DFT results

Compound & Space group & Method & m$_{e}$* (DOS) [m0] & 300 K effective density of conduction-band states N$_{C}$ [cm⁻³] & Energy distance from the lowest conduction band to the next [eV] & Effective mass (holes) [m0] & Valence band DOS mass [m0] & Valence band effective density of states N$_{v}$ at 300 K [cm⁻³] \\
\hline
monoclinic S$_{4}$Ta & C2/c, No. 15 & r²SCAN+rVV10 & 1.1 & 3.1e+19 & 0.26 & 0.73 & 2.7 & 1.1e+20 \\
orthorhombic Ba$_{5}$In$_{4}$Se$_{7}$Te$_{4}$ & Imm2, No. 44 & r²SCAN+rVV10 & 0.25 & 3.1e+18 & 0.16 & 1.1 & 1.5 & 4.6e+19 \\